At the r2SCAN level, SrYbO2H2Cl2 (space group P3m1) shows an energy above hull (E_hull) of 72 meV/atom, a cohesive energy per atom of 4.39 eV/atom, a density of 4.42 g/cm³ and a formation energy E_f calculated with spin–orbit coupling (SOC) of -2.280 eV/atom.